First-principles data

PBEsol+DMFT run on molybdenum (Mo) [No. 229], uniaxially strained by +1.5% along [001] finished: electronic heat capacity coefficient γ = 1.543 mJ/(mol K²); vs experiment: unstrained Mo (Im-3m): Sommerfeld coefficient 1.83 mJ/(mol K²)
r2SCAN run on Sc3NiIr2Sn3 [No. 189] finished: energy above hull = 0.0 meV/atom, cohesive energy = 5.36 eV/atom, states at Fermi level = 0.19 per eV per atom, unenhanced Sommerfeld coefficient = 3.96 mJ/(mol K²), density = 9.52 g/cm³, formation energy with spin-orbit coupling = -0.821 eV/atom